r2SCAN gives V2NpNa3Se6 (C2/m) a formation energy of -1.37 eV/atom. HSE06 predicts that TiGeO4 (I4_1md) has a formation energy of -2.40 eV/atom.